{"formula": "Hf₃Tc₂In intermetallic", "sg": "P4/mmm", "xc": "DFT-r2SCAN", "DOS at EF [per eV per atom]": 0.45}
{"formula": "tantalum chromium silicide (TaCrSi₄)", "sg": "C2/m", "xc": "DFT-r2SCAN", "DOS at EF [per eV per atom]": 0.31}
{"formula": "Y₂Zn₁₅Ga₂ intermetallic", "sg": "R3̄m", "xc": "DFT-r2SCAN", "DOS at EF [per eV per atom]": 0.21}
{"formula": "yttrium rhodium tin silicide (Y₃Rh₉Sn₃Si₂)", "sg": "P6̄2m", "xc": "DFT-r2SCAN", "DOS at EF [per eV per atom]": 0.18}
{"formula": "La₄AgGa intermetallic", "sg": "P4/mcc", "xc": "DFT-r2SCAN", "DOS at EF [per eV per atom]": 1.12}
{"formula": "La₂Zn₁₂Al₅ intermetallic", "sg": "R3̄m", "xc": "DFT-r2SCAN", "DOS at EF [per eV per atom]": 0.32}
{"formula": "Ag₄SbTe", "sg": "P4/mmm", "xc": "DFT-r2SCAN", "DOS at EF [per eV per atom]": 0.20}
{"formula": "YCu5Ga2", "sg": "Immm", "xc": "DFT-r2SCAN", "DOS at EF [per eV per atom]": 0.38}
{"formula": "manganese copper germanide (Mn₃Cu₄Ge₂)", "sg": "P6̄2m", "xc": "DFT-r2SCAN", "DOS at EF [per eV per atom]": 0.24}
{"formula": "Ni₃Ir₂Pt₂ intermetallic", "sg": "C2/m", "xc": "DFT-r2SCAN", "DOS at EF [per eV per atom]": 1.13}
{"formula": "C14 Laves phase ScTc₂", "xc": "DFT-r2SCAN", "DOS at EF [per eV per atom]": 1.04}
{"formula": "Y₃Pd₂Al₄ intermetallic", "sg": "C2/m", "xc": "DFT-r2SCAN", "DOS at EF [per eV per atom]": 0.36}
{"formula": "LaEu₂PdPt₂Pb₃", "sg": "Amm2", "xc": "DFT-r2SCAN", "DOS at EF [per eV per atom]": 0.87}
{"formula": "gold plutonium bromide (Au₂PuBr₆)", "sg": "C2/c", "xc": "r²SCAN+rVV10", "DOS at EF [per eV per atom]": 0.54}
{"formula": "CaPd₂Zn₂ intermetallic", "sg": "I4/mmm", "xc": "DFT-r2SCAN", "DOS at EF [per eV per atom]": 0.33}
{"formula": "Mg₃Ag₆Al₂ intermetallic", "sg": "P1̄", "xc": "DFT-r2SCAN", "DOS at EF [per eV per atom]": 0.25}
{"formula": "YMnCo intermetallic", "sg": "Imma", "xc": "DFT-r2SCAN", "DOS at EF [per eV per atom]": 0.65}
{"formula": "Nb2Te3", "sg": "P21/m", "xc": "DFT-r2SCAN", "DOS at EF [per eV per atom]": 0.42}
{"formula": "ScPdPt6", "sg": "P4/mmm", "xc": "DFT-r2SCAN", "DOS at EF [per eV per atom]": 1.03}
{"formula": "strontium nickel zirconium sulfide (SrNiZrS₃)", "sg": "Cmcm", "xc": "DFT-r2SCAN", "DOS at EF [per eV per atom]": 0.12}
{"formula": "Sc3Rh4In", "sg": "R-3m", "xc": "DFT-r2SCAN", "DOS at EF [per eV per atom]": 0.20}
{"formula": "La3PdAg2", "sg": "Cmmm", "xc": "DFT-r2SCAN", "DOS at EF [per eV per atom]": 0.86}
{"formula": "SrNi₂Sn₂ intermetallic", "sg": "P4/nmm", "xc": "DFT-r2SCAN", "DOS at EF [per eV per atom]": 0.57}
{"formula": "BaMgAg₂ intermetallic", "sg": "R3m", "xc": "DFT-r2SCAN", "DOS at EF [per eV per atom]": 0.53}